LDA run on MnPt9Au2 [P4/mmm, tetragonal] (remark: another spin order may be lower) finished: net moment = 4.38 μB/formula unit
r2SCAN run on GeP2 [Pmc21] finished: net moment per formula unit = 0.00 μB
r2SCAN run on NaNi7Mo8O32 [P1] finished: total magnetic moment = 5.00 μB/formula unit
HSE06 run on TmFe4Si2 [P42/mnm, tetragonal] (remark: another spin order may be lower) finished: magnetic moment = 12.04 μB per formula unit
PBE run on CrB-type LuGa finished: total spin moment = 0.00 μB/formula unit
r2SCAN run on Cd3(PO4)2 [R-3m, rhombohedral] finished: total magnetic moment = 0.00 μB/formula unit
r2SCAN run on NbPt12Ga3 [P4/mmm, tetragonal] finished: net moment = 0.00 μB/formula unit
r2SCAN run on marcasite-type RuAs2 finished: net magnetic moment = 0.00 μB/formula unit